## FeCo6Pt [C2/m]
r²SCAN with spin–orbit coupling results
spin magnetization: 1.81 T

## ordered chalcopyrite ZnSnP2, Sn vacancy, in the growth limit that most favours this defect
r²SCAN with HSE06 band edges results
remark: further charges may be stable
formation energy with the Fermi level at midgap: 1.97 eV

## CsCaNpCl6 [P-31c]
r²SCAN+rVV10 results
energy separation to the next valence band of the same spin: 0.00 eV
energy spacing ΔE between the α- and β-spin valence-band tops: 2.86 eV

## MgZr2Sn [I4/mmm], (100) surface, 8.6 Å film
hybrid DFT (HSE06) results
remark: doubtful: it includes the strain energy of another functional's geometry
surface formation energy: 1.40 J m-2